{"formula": "Hg2Cl2 (calomel, tetragonal, I4/mmm, Z = 2)", "source": "measured", "volume of the conventional unit cell [Å³]": 215.6}